First-principles data

ZnGa2S4 (P-42m, no. 111) | r2SCAN | static dielectric constant: 8.9
lithium niobate-structured LiNbO3(11−20) with a Hf(0001) overlayer | r²SCAN+rVV10 with HSE06 band edges (remark: the interface didn't stay intact) | electron barrier: 0.78 eV
LaGeN2 (C2/c, no. 15) | r²SCAN shifted to the HSE06 gap | refractive index at 589 nm (along b): 2.76 | refractive index at 589 nm (at 5° from a): 2.85 | refractive index at 589 nm (nearly perpendicular to the ab plane): 3.00
Ca5Pd6Si6 (Im-3m) | r2SCAN (remark: metallic, and in good metals electrons carry most of the heat) | bulk over shear modulus: 1.69 | longitudinal sound speed: 5.50 km/s | transverse sound speed: 3.16 km/s | mean sound speed: 3.51 km/s | Debye temperature: 390 K | minimum lattice thermal conductivity: 0.92 W/(m K)
Fe2Rh2Pt5 (Fmmm, no. 69) | r2SCAN | site moments (Fe): 3.47 μB | site moments (Rh): 0.68 μB
LiBiPd2O4 (P4/nmm), at 600 K | r2SCAN | frequency below which heat is carried (50%): 42 cm-1 | frequency below which heat is carried (90%): 147 cm-1
KSc(SeO3)2 (P6_3mc, no. 186) | r2SCAN | energy above hull: 0.0 meV/atom | cohesive energy: 4.59 eV/atom | density: 3.53 g/cm³
SrPt3Bi3 (P6_3/m, no. 176) | r²SCAN+rVV10 | mean Bader charge (Sr): 1.44 e | mean Bader charge (Pt): -0.93 e | mean Bader charge (Bi): 0.45 e
Im-3m K(110) on R-3m RbLaO2(10-14) | r²SCAN+rVV10 (remark: this method failed a lab check: work of separation) | work of separation: 0.223 J/m²
film of fcc Au(111) on orthorhombic Pt3Ge2(100) | r²SCAN+rVV10 | work of separation: 2.58 J/m² | shortest distance across: 2.67 Å | contact potential: 0.0949 eV
V2FeCo (Fm-3m, no. 225), (211)-oriented surface | r²SCAN+rVV10 | surface energy: 3.14 J/m²
Sr4IrO6 (R-3c) | r2SCAN (remark: the magnetic order is undecided) | largest atomic moment: 0.47 μB | magnetisation: 0.07 T | lead of parallel spins over the best other order: 0.0 meV per magnetic atom
TlFe2Cl8 (C2/m) | r²SCAN+U+rVV10 | electrons per atom (filled shells, Tl 6s): 1.5 | band centre from the valence band top (filled shells, Tl 6s): -4.41 eV | electrons per atom (filled shells, Tl 6p): 1.1 | electrons per atom (filled shells, Fe 3d): 5.9 | band centre from the valence band top (filled shells, Fe 3d): -6.00 eV | electrons per atom (filled shells, Cl 3p): 5.4
VSn, (10-11) slab, approximately 8 Å thick | PBEsol+DMFT | largest lasting moment of a d shell in the paramagnet: 0.737 μB | largest instantaneous moment of a d shell: 2.086 μB | mass enhancement of the quasiparticles: 1.513
HfSiP2 (Pm) | HSE06 | density of states within about 0.2 eV of the Fermi level: 0.021 states/eV per atom
Ca3Sb2Te2S4 (R-3m, no. 166) | r²SCAN+rVV10 shifted to the HSE06 gap | theoretical onset above band gap: 0.22 eV | onset of direct absorption at 10 per μm: 2.02 eV | direct absorption at 589 nm: 14 per μm | efficiency of an ideal solar cell 0.5 μm thick by direct absorption: 25.7 %